Computed values

Calculations on VTi4C2N3 (space group R3m) with RPA@r2SCAN yield a heat of formation of -1.3 eV/atom.
With r2SCAN+U, we obtain for W2Mn2Ca3O12 (space group P1) a heat of formation of -2.6 eV/atom.
With r²SCAN, we obtain for Fe2AcGe2 (space group C2/m) a heat of formation of -0.4 eV/atom.
Calculations on PtPdCu3 (space group Imm2) with MACE-MPA-0 (machine-learned potential) yield a heat of formation of -0.1 eV/atom.
With r²SCAN, we obtain for Bi3O4Cl (space group P4/mmm) a heat of formation of -1.3 eV/atom.
With r²SCAN, we obtain for Ag2SiSe3 (space group P21/c) a heat of formation of -0.3 eV/atom.
With r2SCAN+U+rVV10, we obtain for CrCl3·6H2O (space group R-3c) a heat of formation of -1.2 eV/atom. Experiment gives it a formation enthalpy of -2420 kJ/mol for CrCl3(H2O)6 ([Cr(H2O)6]Cl3 isomer, 298 K).
Calculations on MgCa3S4 (space group Cmmm) with MACE-MPA-0 (machine-learned potential) yield a heat of formation of -2.0 eV/atom.
Calculations on Ni6VTi (space group P-6m2) with r²SCAN yield a heat of formation of -0.3 eV/atom.
Calculations on CdLi4O3 (space group R-3m) with r²SCAN yield a heat of formation of -1.8 eV/atom.
Calculations on Ag2In2Ga (space group C2/m) with r²SCAN yield a heat of formation of 0.1 eV/atom.
Calculations on Ga2Ir2Y3 (space group Pbcm) with r²SCAN yield a heat of formation of -0.9 eV/atom.
Calculations on BiAgPt (space group F-43m) with r²SCAN yield a heat of formation of -0.1 eV/atom.
With r²SCAN, we obtain for Nb3Zn2In (space group P4/mmm) a heat of formation of -0.1 eV/atom.
Calculations on PdHfAs (space group P-62m) with TM yield a heat of formation of -0.9 eV/atom.
Calculations on Zn4RbAs3 (space group P4/mmm) with r²SCAN yield a heat of formation of -0.4 eV/atom.